DFT results

Task: estimate the r²SCAN result for Sc6MgNi5 [Cmmm].
Answer: reflectance (450 nm) 42 %, reflectance (550 nm) 35 %, reflectance (633 nm) 36 % and reflectance (650 nm) 37 %

Q: What does r²SCAN give for MgZnIn2 [R-3m]?
A: The reflectance (450 nm) is 86 %, the reflectance (550 nm) is 84 %, the reflectance (633 nm) is 83 % and the reflectance (650 nm) is 83 %.

Q: What does r²SCAN give for Y4SbS2 [Cmcm]?
A: The reflectance (450 nm) is 32 %, the reflectance (550 nm) is 40 %, the reflectance (633 nm) is 46 % and the reflectance (650 nm) is 47 %.

Q: What does r²SCAN give for LaPd8 [I4/mmm]?
A: The reflectance (450 nm) is 46 %, the reflectance (550 nm) is 56 %, the reflectance (633 nm) is 60 % and the reflectance (650 nm) is 60 %.

Task: estimate the r2SCAN+rVV10 result for Sr2Ni2Cu [R-3m].
Answer: reflectance (450 nm) 42 %, reflectance (550 nm) 47 %, reflectance (633 nm) 49 % and reflectance (650 nm) 50 %

Task: estimate the r²SCAN result for Sc6RuPt5 [Cmmm].
Answer: reflectance (450 nm) 30 %, reflectance (550 nm) 46 %, reflectance (633 nm) 58 % and reflectance (650 nm) 59 %

Task: estimate the r²SCAN result for Ca2MgIn8 [P4/mmm].
Answer: reflectance (450 nm) 78 %, reflectance (550 nm) 79 %, reflectance (633 nm) 81 % and reflectance (650 nm) 82 %

Q: What does r²SCAN give for ZnIn3 [R-3m]?
A: The reflectance (450 nm) is 86 %, the reflectance (550 nm) is 85 %, the reflectance (633 nm) is 79 % and the reflectance (650 nm) is 78 %.

Task: estimate the r²SCAN result for La3Ru2Cu4 [C2/m].
Answer: reflectance (450 nm) 57 %, reflectance (550 nm) 59 %, reflectance (633 nm) 60 % and reflectance (650 nm) 60 %

Task: estimate the r²SCAN result for PrNi5 [P6/mmm].
Answer: reflectance (450 nm) 59 %, reflectance (550 nm) 63 %, reflectance (633 nm) 64 % and reflectance (650 nm) 64 %

Q: What does r²SCAN give for CaLaAgSn [F-43m]?
A: The reflectance (450 nm) is 63 %, the reflectance (550 nm) is 53 %, the reflectance (633 nm) is 46 % and the reflectance (650 nm) is 45 %.

Q: What does r²SCAN give for Ca3Mg2Sn4 [C2/m]?
A: The reflectance (450 nm) is 54 %, the reflectance (550 nm) is 53 %, the reflectance (633 nm) is 51 % and the reflectance (650 nm) is 50 %.

Task: estimate the r2SCAN+rVV10 result for Ac2RhCl [R-3m].
Answer: reflectance (450 nm) 32 %, reflectance (550 nm) 30 %, reflectance (633 nm) 34 % and reflectance (650 nm) 36 %

Task: estimate the r²SCAN result for MoCrFe4 [F-43m].
Answer: reflectance (450 nm) 56 %, reflectance (550 nm) 65 %, reflectance (633 nm) 63 % and reflectance (650 nm) 63 %

Q: What does r²SCAN give for Rh4GeAs3 [Pm]?
A: The reflectance (450 nm) is 49 %, the reflectance (550 nm) is 52 %, the reflectance (633 nm) is 52 % and the reflectance (650 nm) is 51 %.

Q: What does r²SCAN give for BiTiS2 [P2/c]?
A: The reflectance (450 nm) is 40 %, the reflectance (550 nm) is 42 %, the reflectance (633 nm) is 42 % and the reflectance (650 nm) is 43 %.